r2SCAN+U run on Cu3O2F2 in P21/c finished: cell volume (14 atoms) = 159.9 Å³
DFT (r2SCAN) run on ScPd3Zn2 in Cmmm finished: cell volume (Z = 2) = 180.5 Å³
DFT (r2SCAN) run on Li6Al2Si in P-3m1 finished: cell volume = 141.0 Å³, number of formula units Z = 1
DFT (PBE) run on MgLaLuO4 in I4mm finished: cell volume (14 atoms) = 180.2 Å³
r2SCANh run on RaSr3Zr4O12 in P4/mmm finished: cell volume = 288.6 Å³, number of formula units Z = 1, volume per atom = 14.43 Å³
DFT (r2SCAN) run on LaPtSi2 in Cmcm finished: cell volume = 315.0 Å³, number of atoms in the cell = 16, volume per atom = 19.69 Å³
DFT (PBE) run on NbRh in Pmma finished: cell volume = 63.80 Å³, number of formula units Z = 2
DFT (PBE) run on CuGaSSe in Cc finished: cell volume (16 atoms) = 336.9 Å³
MACE-MPA-0+D3(BJ) (machine-learned potential) run on InGa3PAs3 in Pm finished: cell volume = 188.9 Å³, number of atoms in the cell = 8, volume per atom = 23.62 Å³
hybrid DFT (HSE06) run on Zn7Sb in P-6m2 finished: cell volume = 142.3 Å³, number of atoms in the cell = 8
DFT (r2SCAN) run on La2PdPt4As3 in P-4m2 finished: cell volume (10 atoms) = 197.1 Å³
DFT (PBEsol) run on marcasite-type osmium diphosphide finished: cell volume = 87.29 Å³, number of formula units Z = 2